compound  space group  case  functional  result
Cu2SiSe3  Cmc21  interstitial H  the study of a defect (r2SCAN+rVV10, against HSE06's band edges)  defect's formation energy in mid-gap, under the growth that favours it 1.27 eV; formation energy of interstitial H⁺ at the valence-band top 1.21 eV
Be3Se2S  #36  P_Se  the study of a defect (r2SCAN+rVV10, against HSE06's band edges, with one trapped carrier's self-interaction removed)  defect's formation energy in mid-gap, under the growth that favours it 0.15 eV
Li4Zn3S5  #115  P_S  the study of a defect (r2SCAN, against HSE06's band edges)  defect's formation energy in mid-gap, under the growth that favours it 0.56 eV; peak energy of the acceptor's emission 2.24 eV
AgIn3Sb2Te2  P-4m2  interstitial P  the study of a defect (r2SCAN+rVV10, against HSE06's band edges)  defect's formation energy in mid-gap, under the growth that favours it 2.79 eV; interstitial's formation energy in mid-gap, from its element 2.49 eV
Sn3O4F4  #115  Li_i  the study of a defect (r2SCAN+rVV10, against HSE06's band edges)  defect's formation energy in mid-gap, under the growth that favours it 0.16 eV; interstitial's formation energy in mid-gap, from its element -4.13 eV
NaInBr4  #19  H_i  the study of a defect (r2SCAN+rVV10, against HSE06's band edges, with one trapped carrier's self-interaction removed)  defect's formation energy in mid-gap, under the growth that favours it 1.29 eV
Mg4TeSe3  P-43m  Li on Mg's site  the study of a defect (r2SCAN+rVV10, against HSE06's band edges, with one trapped carrier's self-interaction removed)  defect's formation energy in mid-gap, under the growth that favours it 0.77 eV